Calculated properties

compound & symmetry & theory & result \\
\hline
Pb$_7$Br$_2$F$_{12}$ & P-6, no. 174 & r2SCAN & electrons per atom (filled shells, F 2p) 5.6; band centre from the valence band top (filled shells, F 2p) -2.89 eV \\
AmScSb & P4/nmm, no. 129 & r²SCAN+rVV10 & electrons per atom (filled shells, Am 6d) 2.0; electrons per atom (filled shells, Am 5f) 6.8; band centre from the Fermi level (filled shells, Am 5f) -0.73 eV; electrons per atom (filled shells, Sc 3d) 1.9; band centre from the Fermi level (filled shells, Sc 3d) -1.82 eV; electrons per atom (filled shells, Sb 5s) 1.4 \\
orthorhombic TcF$_6$ & - & r²SCAN+rVV10 & electrons per atom (filled shells, Tc 4d) 4.0; band centre from the valence band top (filled shells, Tc 4d) -6.28 eV; electrons per atom (filled shells, F 2p) 5.4; band centre from the valence band top (filled shells, F 2p) -4.29 eV \\
C12H8CuN8NiO4 & C2/c & r²SCAN+rVV10 & electrons per atom (filled shells, O 2p) 4.7; band centre from the valence band top (filled shells, O 2p) -4.48 eV; electrons per atom (filled shells, N 2p) 3.3; band centre from the valence band top (filled shells, N 2p) -5.09 eV; electrons per atom (filled shells, H 1s) 0.7; band centre from the valence band top (filled shells, H 1s) -6.57 eV \\
MgAu4In & Cmmm & r2SCAN & electrons per atom (filled shells, Au 5d) 9.7; band centre from the Fermi level (filled shells, Au 5d) -4.68 eV; electrons per atom (filled shells, In 5s) 1.3; band centre from the Fermi level (filled shells, In 5s) -6.33 eV; electrons per atom (filled shells, In 5p) 2.6; band centre from the Fermi level (filled shells, In 5p) -4.05 eV \\
Hg$_2$PuF$_8$ & I-4, no. 82 & r²SCAN+U & electrons per atom (filled shells, F 2p) 5.6; band centre from the valence band top (filled shells, F 2p) -2.72 eV \\
LiAgCaBr$_4$ & Imma, no. 74 & r²SCAN+rVV10 & electrons per atom (filled shells, Ag 4d) 9.9; band centre from the valence band top (filled shells, Ag 4d) -1.77 eV; electrons per atom (filled shells, Br 4p) 5.7; band centre from the valence band top (filled shells, Br 4p) -1.94 eV \\
Sc$_4$MgPdAl$_2$ & R-3m, no. 166 & r2SCAN & electrons per atom (filled shells, Sc 3d) 1.9; band centre from the Fermi level (filled shells, Sc 3d) -1.73 eV; electrons per atom (filled shells, Pd 4d) 9.3; band centre from the Fermi level (filled shells, Pd 4d) -3.54 eV; electrons per atom (filled shells, Al 3p) 2.9; band centre from the Fermi level (filled shells, Al 3p) -2.16 eV \\
La$_3$Ge$_3$Si$_2$ & Cmcm, no. 63 & r2SCAN & electrons per atom (filled shells, La 5d) 2.2; band centre from the Fermi level (filled shells, La 5d) -2.31 eV; electrons per atom (filled shells, La 4f) 0.2; band centre from the Fermi level (filled shells, La 4f) -1.54 eV; electrons per atom (filled shells, Ge 4s) 1.3; band centre from the Fermi level (filled shells, Ge 4s) -8.69 eV \\
K$_2$ErBiTe$_4$ & P2/m, no. 10 & r²SCAN+rVV10 & electrons per atom (filled shells, Te 5s) 1.8; band centre from the valence band top (filled shells, Te 5s) -9.89 eV; electrons per atom (filled shells, Te 5p) 4.8; band centre from the valence band top (filled shells, Te 5p) -1.41 eV \\
Mn2NbV3O12 & Pm & r²SCAN+U & electrons per atom (filled shells, Mn 3d) 5.1; band centre from the valence band top (filled shells, Mn 3d) -2.86 eV; electrons per atom (filled shells, Nb 4d) 2.6; band centre from the valence band top (filled shells, Nb 4d) -4.99 eV; electrons per atom (filled shells, V 3d) 2.9; band centre from the valence band top (filled shells, V 3d) -4.77 eV \\
Hf$_2$TiFe$_3$ & P4/mmm, no. 123 & r2SCAN & electrons per atom (filled shells, Hf 5d) 3.2; band centre from the Fermi level (filled shells, Hf 5d) -2.56 eV; electrons per atom (filled shells, Ti 3d) 2.9; band centre from the Fermi level (filled shells, Ti 3d) -2.07 eV; electrons per atom (filled shells, Fe 3d) 7.0; band centre from the Fermi level (filled shells, Fe 3d) -1.75 eV \\
Li$_3$Ce$_2$PaSe$_6$ & C2/m, no. 12 & r2SCAN & electrons per atom (filled shells, Ce 5d) 1.8; electrons per atom (filled shells, Ce 4f) 1.3; band centre from the Fermi level (filled shells, Ce 4f) -0.85 eV; electrons per atom (filled shells, Pa 6d) 2.3; electrons per atom (filled shells, Pa 5f) 1.9; band centre from the Fermi level (filled shells, Pa 5f) -1.13 eV \\
V$_3$SI$_3$Br$_4$ & Cm, no. 8 & r²SCAN+U+rVV10 & electrons per atom (filled shells, Br 4p) 5.4; band centre from the valence band top (filled shells, Br 4p) -3.00 eV \\
BaTiRuP$_2$ & I-4m2, no. 119 & r2SCAN & electrons per atom (filled shells, Ba 5p) 6.0; band centre from the Fermi level (filled shells, Ba 5p) -13.82 eV; electrons per atom (filled shells, Ti 3d) 2.9; band centre from the Fermi level (filled shells, Ti 3d) -2.27 eV; electrons per atom (filled shells, Ru 4d) 7.4; band centre from the Fermi level (filled shells, Ru 4d) -2.67 eV \\
GaAl$_8$ & I4/mmm, no. 139 & r2SCAN & electrons per atom (filled shells, Ga 4s) 1.2; band centre from the Fermi level (filled shells, Ga 4s) -5.81 eV; electrons per atom (filled shells, Ga 4p) 2.1; band centre from the Fermi level (filled shells, Ga 4p) -4.46 eV; electrons per atom (filled shells, Al 3p) 2.0; band centre from the Fermi level (filled shells, Al 3p) -4.60 eV \\
Gd3ScO6 & R-3 & r2SCAN & electrons per atom (filled shells, Gd 5d) 1.2; band centre from the valence band top (filled shells, Gd 5d) -2.03 eV; electrons per atom (filled shells, Gd 4f) 7.1; band centre from the valence band top (filled shells, Gd 4f) -1.83 eV; electrons per atom (filled shells, Sc 3d) 1.2; band centre from the valence band top (filled shells, Sc 3d) -2.05 eV \\
Ba2InGa4Sn3 & P-4m2 & r2SCAN & electrons per atom (filled shells, Ga 4s) 1.3; band centre from the Fermi level (filled shells, Ga 4s) -6.36 eV; electrons per atom (filled shells, Ga 4p) 2.2; band centre from the Fermi level (filled shells, Ga 4p) -3.45 eV; electrons per atom (filled shells, Sn 5s) 1.3; band centre from the Fermi level (filled shells, Sn 5s) -7.66 eV \\
AgGa$_4$Te$_7$ & Pmn2$_1$, no. 31 & r²SCAN+rVV10 & electrons per atom (filled shells, Ag 4d) 9.9; band centre from the valence band top (filled shells, Ag 4d) -3.77 eV; electrons per atom (filled shells, Ga 4s) 1.2; band centre from the valence band top (filled shells, Ga 4s) -7.00 eV; electrons per atom (filled shells, Ga 4p) 1.9; electrons per atom (filled shells, Te 5s) 1.7 \\
PdIrTe$_3$ & Cmc2$_1$, no. 36 & r2SCAN & electrons per atom (filled shells, Te 5p) 4.0; band centre from the Fermi level (filled shells, Te 5p) -4.33 eV \\
Ag$_7$Se$_3$F & Cm, no. 8 & r2SCAN & electrons per atom (filled shells, Ag 4d) 9.8; band centre from the Fermi level (filled shells, Ag 4d) -4.12 eV; electrons per atom (filled shells, Se 4p) 4.8; band centre from the Fermi level (filled shells, Se 4p) -3.31 eV; electrons per atom (filled shells, F 2p) 5.7; band centre from the Fermi level (filled shells, F 2p) -4.65 eV \\
MgGaGe & R-3m, no. 166 & r2SCAN & electrons per atom (filled shells, Ga 4s) 1.4; band centre from the Fermi level (filled shells, Ga 4s) -5.89 eV; electrons per atom (filled shells, Ga 4p) 1.9; band centre from the Fermi level (filled shells, Ga 4p) -4.52 eV; electrons per atom (filled shells, Ge 4s) 1.5; band centre from the Fermi level (filled shells, Ge 4s) -8.97 eV \\
CsDyCdTe$_3$ & Cmcm, no. 63 & r²SCAN+rVV10 & electrons per atom (filled shells, Cs 5p) 6.0; band centre from the valence band top (filled shells, Cs 5p) -8.54 eV; electrons per atom (filled shells, Dy 5d) 1.9; electrons per atom (filled shells, Cd 4d) 10; band centre from the valence band top (filled shells, Cd 4d) -8.56 eV; electrons per atom (filled shells, Te 5s) 1.8 \\
C$_{12}$H$_{10}$N$_4$O$_2$ & P2$_1$/c, no. 14 & r²SCAN+rVV10 & electrons per atom (filled shells, N 2p) 3.6; band centre from the valence band top (filled shells, N 2p) -4.49 eV \\
ordered Hf$_{1.5}$Ti$_{0.5}$Cu & P4mm, no. 99 & r2SCAN & electrons per atom (filled shells, Hf 5d) 3.2; band centre from the Fermi level (filled shells, Hf 5d) -1.87 eV; electrons per atom (filled shells, Ti 3d) 2.9; band centre from the Fermi level (filled shells, Ti 3d) -1.47 eV; electrons per atom (filled shells, Cu 3d) 9.6; band centre from the Fermi level (filled shells, Cu 3d) -3.55 eV \\
Mg$_6$Rh$_2$Ag & P-3m1, no. 164 & r2SCAN & electrons per atom (filled shells, Rh 4d) 9.0; band centre from the Fermi level (filled shells, Rh 4d) -2.06 eV; electrons per atom (filled shells, Ag 4d) 9.9; band centre from the Fermi level (filled shells, Ag 4d) -5.72 eV \\
Hf$_3$RhIr$_2$Al$_3$ & P-62m, no. 189 & r2SCAN & electrons per atom (filled shells, Hf 5d) 3.0; band centre from the Fermi level (filled shells, Hf 5d) -2.91 eV; electrons per atom (filled shells, Rh 4d) 8.5; band centre from the Fermi level (filled shells, Rh 4d) -3.08 eV; electrons per atom (filled shells, Ir 5d) 8.0; band centre from the Fermi level (filled shells, Ir 5d) -3.36 eV \\
La$_3$YAl$_2$ & Pmc2$_1$, no. 26 & r2SCAN & electrons per atom (filled shells, Al 3p) 2.1; band centre from the Fermi level (filled shells, Al 3p) -1.41 eV \\
Ta$_4$W$_2$Ga$_3$C$_3$ & C2/c, no. 15 & r2SCAN & electrons per atom (filled shells, Ga 4p) 2.2; band centre from the Fermi level (filled shells, Ga 4p) -3.80 eV; electrons per atom (filled shells, C 2p) 3.2; band centre from the Fermi level (filled shells, C 2p) -5.82 eV \\
La$_2$Pd$_3$PtSn$_2$ & P3m1, no. 156 & r2SCAN & electrons per atom (filled shells, La 5d) 2.0; band centre from the Fermi level (filled shells, La 5d) -2.64 eV; electrons per atom (filled shells, La 4f) 0.2; band centre from the Fermi level (filled shells, La 4f) -2.23 eV; electrons per atom (filled shells, Pd 4d) 9.3; band centre from the Fermi level (filled shells, Pd 4d) -3.20 eV \\
Zn4BeS5 & I-4m2 & r2SCAN & electrons per atom (filled shells, Zn 3d) 10; band centre from the valence band top (filled shells, Zn 3d) -6.17 eV; electrons per atom (filled shells, S 3p) 5.1; band centre from the valence band top (filled shells, S 3p) -2.71 eV \\
K$_3$Ce$_3$PaS$_8$ & R-3m, no. 166 & r²SCAN+rVV10 & electrons per atom (filled shells, Pa 5f) 1.8; band centre from the valence band top (filled shells, Pa 5f) -1.34 eV; electrons per atom (filled shells, S 3p) 4.7; band centre from the valence band top (filled shells, S 3p) -3.40 eV \\